Calculated properties

PET-OMAD-S (machine-learned potential) predicts that monoclinic HfZr2TiO8 (space group P2, no. 3) has a unit cell volume of 160.3 Å³ and a number of formula units Z of 1.
PET-OMat-S (machine-learned potential) predicts that Mn2SSe (space group C2/m) has a unit cell volume of 140.4 Å³ and a number of atoms in the cell of 8.